Calculated properties

Mg1 O6 Os1 Pb1 in P312, No. 149 | r2SCAN | αs (opaque sample) 63 % | T_vis of a 10 nm film 50 % | width of the hyperbolic frequency range 0.00 eV | mean imaginary part of the interband dielectric function from 800 to 2500 nm 12
ordered SnTe₀.₂S₀.₈ in C2/m, No. 12 | r2SCAN+rVV10 | αs (opaque sample) 44 % | T_vis of a 10 nm film 12 % | width of the hyperbolic frequency range 0.00 eV | mean imaginary part of the interband dielectric function from 800 to 2500 nm 17
VAs in I41md | r2SCAN | αs (opaque sample) 48 % | T_vis of a 10 nm film 25 % | width of the hyperbolic frequency range 0.00 eV | mean imaginary part of the interband dielectric function from 800 to 2500 nm 30
Ca2Cu2SbP in P-6m2 | r2SCAN | αs (opaque sample) 58 % | T_vis of a 10 nm film 20 % | width of the hyperbolic frequency range 0.00 eV | mean imaginary part of the interband dielectric function from 800 to 2500 nm 0.36
Ca1 Mg2 Sn2 Sr1 in P3m1, No. 156 | r2SCAN | αs (opaque sample) 49 % | T_vis of a 10 nm film 15 % | width of the hyperbolic frequency range 0.00 eV | mean imaginary part of the interband dielectric function from 800 to 2500 nm 3.6
half-Heusler DyAuPb | r2SCAN | αs (opaque sample) 47 % | T_vis of a 10 nm film 16 % | mean imaginary part of the interband dielectric function from 800 to 2500 nm 14
VAsP in C2/m | r2SCAN | αs (opaque sample) 50 % | T_vis of a 10 nm film 19 % | width of the hyperbolic frequency range 0.00 eV | mean imaginary part of the interband dielectric function from 800 to 2500 nm 17
As7 Cu9 La2 Mn3 in P6̄, No. 174 | r2SCAN | αs (opaque sample) 50 % | T_vis of a 10 nm film 19 % | width of the hyperbolic frequency range 0.00 eV | mean imaginary part of the interband dielectric function from 800 to 2500 nm 15
Fe1 P1 S1 in P2/m, No. 10 | r2SCAN | αs (opaque sample) 54 % | T_vis of a 10 nm film 24 % | width of the hyperbolic frequency range 0.00 eV | mean imaginary part of the interband dielectric function from 800 to 2500 nm 9.2
CsKHg2Sb2 in P-3m1 | r2SCAN+rVV10 | αs (opaque sample) 64 % | T_vis of a 10 nm film 32 % | width of the hyperbolic frequency range 0.00 eV | mean imaginary part of the interband dielectric function from 800 to 2500 nm 7.8
LiGaGe in P63mc | r2SCAN | αs (opaque sample) 49 % | T_vis of a 10 nm film 13 % | width of the hyperbolic frequency range 0.00 eV | mean imaginary part of the interband dielectric function from 800 to 2500 nm 4.4
Bi2 Mg1 Pt2 Ti1 in I4̄2d, No. 122 | r2SCAN | αs (opaque sample) 50 % | T_vis of a 10 nm film 20 % | width of the hyperbolic frequency range 0.00 eV | mean imaginary part of the interband dielectric function from 800 to 2500 nm 17
Ca1 Pd1 Te1 in P6₃mc, No. 186 | r2SCAN | αs (opaque sample) 62 % | T_vis of a 10 nm film 27 % | width of the hyperbolic frequency range 0.00 eV | mean imaginary part of the interband dielectric function from 800 to 2500 nm 3.0
B2 EuTe | r2SCAN+rVV10 | αs (opaque sample) 74 % | T_vis of a 10 nm film 55 % | mean imaginary part of the interband dielectric function from 800 to 2500 nm 5.1
Ag1 Ba2 Ge2 Si1 in Fmmm, No. 69 | r2SCAN | αs (opaque sample) 57 % | T_vis of a 10 nm film 30 % | width of the hyperbolic frequency range 0.00 eV | mean imaginary part of the interband dielectric function from 800 to 2500 nm 16
Cs1 Se2 in C2/c, No. 15 | r2SCAN+rVV10 | αs (opaque sample) 75 % | T_vis of a 10 nm film 62 % | width of the hyperbolic frequency range 0.36 eV | mean imaginary part of the interband dielectric function from 800 to 2500 nm 9.4